Simulation summary

Ti2CoNi5 (Pbam) / r2SCAN with spin–orbit coupling / magnetocrystalline anisotropy coefficient: 0.090 MJ/m³ / magnetic anisotropy energy (MAE): 0.051 meV per magnetic atom / total spin magnetisation (μ₀M_spin): 0.09 T
GaFeNb$_4$ (P4/mcc, No. 124) / r2SCAN with spin–orbit coupling / magnetocrystalline anisotropy coefficient: -0.35 MJ/m³ / magnetic anisotropy energy (MAE): -0.22 meV per magnetic atom
Li4CrTaO6 (C2) / r2SCAN with spin–orbit coupling / magnetocrystalline anisotropy coefficient: 0.0076 MJ/m³
Ag2MnSnS4 (I-42m) / r2SCAN with spin–orbit coupling / magnetocrystalline anisotropy coefficient: 0.037 MJ/m³ / magnetic anisotropy energy (MAE): 0.044 meV per magnetic atom
clinopyroxene FeCaSi$_2$O$_6$ / r2SCAN with spin–orbit coupling / magnetocrystalline anisotropy coefficient: 0.17 MJ/m³ / magnetic anisotropy energy (MAE): 0.12 meV per magnetic atom
AuNiV$_3$ (I4mm, No. 107) / r2SCAN with spin–orbit coupling / magnetocrystalline anisotropy coefficient: 0.67 MJ/m³ / magnetic anisotropy energy (MAE): 0.14 meV per magnetic atom
MnIr6In5 (Cmmm) / r2SCAN with spin–orbit coupling / magnetocrystalline anisotropy coefficient: 0.84 MJ/m³ / magnetic anisotropy energy (MAE): 1.0 meV per magnetic atom / anisotropy field: 7.4 T / κ (magnetic hardness): 3.57 / theoretical (BH)_max: 17 kJ/m³ / total spin magnetisation (μ₀M_spin): 0.29 T
C$_6$H$_{13}$Cl$_2$Fe$_2$NO$_{11}$ (Cc, No. 9) / r2SCAN with spin–orbit coupling / magnetocrystalline anisotropy coefficient: 0.048 MJ/m³ / magnetic anisotropy energy (MAE): 0.058 meV per magnetic atom
MoLiCsBr$_6$ (C2, No. 5) / r2SCAN with spin–orbit coupling / magnetocrystalline anisotropy coefficient: 0.14 MJ/m³ / magnetic anisotropy energy (MAE): 0.27 meV per magnetic atom / total spin magnetisation (μ₀M_spin): 0.07 T
C$_{11}$H$_8$FeN$_4$O$_7$ (P$\bar{1}$, No. 2) / r2SCAN with spin–orbit coupling / magnetocrystalline anisotropy coefficient: 0.31 MJ/m³ / magnetic anisotropy energy (MAE): 0.68 meV per magnetic atom / total spin magnetisation (μ₀M_spin): 0.13 T
Pt$_{12}$Cr$_3$Hf (P4/mmm, No. 123) / r2SCAN with spin–orbit coupling / magnetocrystalline anisotropy coefficient: 1.37 MJ/m³ / magnetic anisotropy energy (MAE): 0.69 meV per magnetic atom / anisotropy field: 7.7 T / κ (magnetic hardness): 2.95 / theoretical (BH)_max: 39 kJ/m³ / total spin magnetisation (μ₀M_spin): 0.44 T
MnScInTe3 (Cmcm) / r2SCAN with spin–orbit coupling / magnetocrystalline anisotropy coefficient: 0.070 MJ/m³ / magnetic anisotropy energy (MAE): 0.076 meV per magnetic atom
MnCsP (P4/nmm, No. 129) / r2SCAN with spin–orbit coupling / magnetocrystalline anisotropy coefficient: 0.38 MJ/m³
Ru$_2$Cu$_3$LiO$_6$ (C2/m, No. 12) / r2SCAN with spin–orbit coupling / magnetocrystalline anisotropy coefficient: 0.28 MJ/m³ / magnetic anisotropy energy (MAE): 0.12 meV per magnetic atom
Fe$_{13}$Ge$_3$ (Amm2, No. 38) / r2SCAN with spin–orbit coupling / magnetocrystalline anisotropy coefficient: 0.21 MJ/m³ / magnetic anisotropy energy (MAE): 0.020 meV per magnetic atom / anisotropy field: 0.27 T / κ (magnetic hardness): 0.26 / theoretical (BH)_max: 371 kJ/m³ / total spin magnetisation (μ₀M_spin): 2.01 T
Ca$_2$Cr(PO$_4$)$_2$·2H$_2$O (P$\bar{1}$, No. 2) / r2SCAN with spin–orbit coupling / magnetocrystalline anisotropy coefficient: 0.32 MJ/m³ / magnetic anisotropy energy (MAE): 0.39 meV per magnetic atom / anisotropy field: 3.4 T / κ (magnetic hardness): 2.64 / theoretical (BH)_max: 12 kJ/m³ / total spin magnetisation (μ₀M_spin): 0.24 T
AuMnCr$_2$N (Pmm2, No. 25) / r2SCAN with spin–orbit coupling / magnetocrystalline anisotropy coefficient: 1.09 MJ/m³ / magnetic anisotropy energy (MAE): 0.15 meV per magnetic atom
CuPdNi (I4mm, No. 107) / r2SCAN with spin–orbit coupling / magnetocrystalline anisotropy coefficient: 0.64 MJ/m³ / magnetic anisotropy energy (MAE): 0.15 meV per magnetic atom / anisotropy field: 5.5 T / κ (magnetic hardness): 3.07 / theoretical (BH)_max: 17 kJ/m³ / total spin magnetisation (μ₀M_spin): 0.29 T
Y2Co2SiC (Immm) / r2SCAN with spin–orbit coupling / magnetocrystalline anisotropy coefficient: 0.30 MJ/m³ / magnetic anisotropy energy (MAE): 0.093 meV per magnetic atom
AgPd$_{14}$V (P4/mmm, No. 123) / r2SCAN with spin–orbit coupling / magnetocrystalline anisotropy coefficient: 0.28 MJ/m³ / magnetic anisotropy energy (MAE): 0.42 meV per magnetic atom
ZnMn4O8 (R-3m) / r2SCAN with spin–orbit coupling / magnetocrystalline anisotropy coefficient: 0.36 MJ/m³ / magnetic anisotropy energy (MAE): 0.083 meV per magnetic atom
ZnFe$_8$Sc$_3$ (R3m, No. 160) / r2SCAN with spin–orbit coupling / magnetocrystalline anisotropy coefficient: -0.050 MJ/m³ / magnetic anisotropy energy (MAE): -0.0067 meV per magnetic atom / total spin magnetisation (μ₀M_spin): 1.09 T
Pt$_4$Ni$_2$Co$_3$ (C2/m, No. 12) / r2SCAN with spin–orbit coupling / magnetocrystalline anisotropy coefficient: 2.21 MJ/m³ / magnetic anisotropy energy (MAE): 0.32 meV per magnetic atom / anisotropy field: 6.0 T / κ (magnetic hardness): 1.80 / theoretical (BH)_max: 171 kJ/m³ / total spin magnetisation (μ₀M_spin): 0.93 T
Sn$_4$RuMn (I4/mcm, No. 140) / r2SCAN with spin–orbit coupling / magnetocrystalline anisotropy coefficient: -1.27 MJ/m³ / magnetic anisotropy energy (MAE): -0.99 meV per magnetic atom